When SbTeThY (R3m, no. 160) is calculated with r2SCAN, the cell volume V (hexagonal axes, Z = 3) is 370.6 Å³.
When Ba2CdSbO6 (Fm-3m) is calculated with vdW-DF2, the cell volume V is 656.4 Å³ and the number of atoms in the cell is 40.
We ran r2SCAN+U on CFeO₄Tl (P2/c, no. 13) and found that its cell volume V (28 atoms) is 382.2 Å³.
When HgZn2Sn2Te5 (Imm2) is calculated with LDA, the cell volume V (Z = 2) is 526.4 Å³ and the volume per atom is 26.32 Å³.
When CoCu₆Ni₂Pt₃ (Pmm2, no. 25) is calculated with PBEsol, the cell volume V (Z = 1) is 146.3 Å³.
We ran r2SCAN+rVV10 on Bi₃Ca₆P (P2₁/c, no. 14) and found that its cell volume V is 676.2 Å³ and its number of formula units Z is 2.
We ran rigid-ion Morse (force field) on BaO₆SrTi₂ (Imm2, no. 44) (remark: doubtful) and found that its cell volume V is 249.2 Å³ and its number of atoms in the cell is 20.
When SiTi (Fm3̄m, no. 225) is calculated with PBEsol, the cell volume V is 127.9 Å³, the number of atoms in the cell is 8 and the volume per atom is 15.99 Å³.
We ran PBE on Pd₅PtSi₃ (Amm2, no. 38) and found that its cell volume V is 261.5 Å³ and its number of atoms in the cell is 18.
When ClH (I4mm, no. 107) is calculated with PET-MAD-S 1.6+D3(BJ) (machine-learned potential), the cell volume V (4 atoms) is 73.78 Å³ and the volume per atom is 18.44 Å³.
When AsCrLaO (P4/nmm, no. 129) is calculated with r2SCAN, the cell volume V is 151.2 Å³ and the number of atoms in the cell is 8.
When Cd₆S₂SeTe₃ (Cm, no. 8) is calculated with Stillinger-Weber (force field), the cell volume V (24 atoms) is 711.3 Å³ and the volume per atom is 29.64 Å³.
When AsINb (Cm, no. 8) is calculated with MACE-MPA-0 (machine-learned potential), the cell volume V is 506.9 Å³ and the number of atoms in the cell is 18.
We ran LDA on WAlB (Cmcm) and found that its cell volume V (12 atoms) is 135.1 Å³.
We ran SevenNet-l3i5 (machine-learned potential) on K2HfF6 (C2/c) and found that its cell volume V (36 atoms) is 538.5 Å³.
We ran r2SCAN on AlGa₂Ho₄Si₂ (Cmcm, no. 63) and found that its cell volume V (Z = 4) is 766.8 Å³.
When Cs₄I₅In (I4, no. 79) is calculated with r2SCAN+rVV10, the cell volume V is 1065 Å³ and the number of atoms in the cell is 20.
When Y2GaAlO6 (P-6m2) is calculated with PBE, the cell volume V is 124.7 Å³, the number of atoms in the cell is 10 and the volume per atom is 12.47 Å³.
We ran PBEsol on CaLa₃Pt₂Si₂ (P1, no. 1) and found that its cell volume V (16 atoms) is 392.4 Å³.
We ran rev-vdW-DF2 on L-FOSb and found that its cell volume V (12 atoms) is 212.2 Å³.
When AlB₈Sc₃ (P6/mmm, no. 191) is calculated with r2SCAN, the cell volume V (12 atoms) is 115.6 Å³ and the volume per atom is 9.634 Å³.
We ran PBEsol on Be₄KLi₂NaSb₄ (C2/m, no. 12) and found that its cell volume V is 491.0 Å³ and its number of formula units Z is 2.
When wurtzite CdSe (P6₃mc, no. 186) is calculated with PBE, the cell volume V is 118.3 Å³ and the number of atoms in the cell is 4.
When NiSTl (P2₁/c, no. 14) is calculated with LDA, the cell volume V (12 atoms) is 229.4 Å³ and the volume per atom is 19.12 Å³.
When AsRh₂Sn (P2₁, no. 4) is calculated with r2SCAN+rVV10, the cell volume V (8 atoms) is 134.9 Å³.
We ran PBE on CdHgAsBr (R3m) and found that its cell volume V (hexagonal axes, Z = 3) is 398.1 Å³ and its volume per atom is 33.18 Å³.
We ran GAM on Al₆SnZr (Amm2, no. 38) and found that its cell volume V (Z = 2) is 276.3 Å³.
We ran r2SCAN+rVV10 on NbSe₃ (P2₁/m, no. 11) and found that its cell volume V (Z = 6) is 522.0 Å³ and its volume per atom is 21.75 Å³.
We ran PBE+D3(BJ) on Mo₃ReS₄Se₄ (Pm, no. 6) and found that its cell volume V is 220.5 Å³ and its number of formula units Z is 1.
We ran LDA on MnTe (P6₃/mmc, no. 194) and found that its cell volume V is 73.85 Å³ and its number of formula units Z is 2.
When PaOBr3 (C2/m) is calculated with CHGNet 0.3.0+D3(BJ) (machine-learned potential), the cell volume V is 583.5 Å³, the number of formula units Z is 4 and the volume per atom is 29.18 Å³.
We ran SevenNet-0+D3(BJ) (machine-learned potential) on Ge₆SiSn₅ (P3m1, no. 156) and found that its cell volume V is 328.8 Å³, its number of atoms in the cell is 12 and its volume per atom is 27.40 Å³.